Simulation summary

r2SCAN shifted to the HSE06 gap+SOC gives tetragonal Ra₂H₂Te (I4/mmm) a computed onset above band gap of 0.20 eV, an onset of direct absorption at 10 per μm of 3.51 eV, a direct absorption at 589 nm of 0.00 per μm and an efficiency of an ideal solar cell 0.5 μm thick by direct absorption of 11.1 %.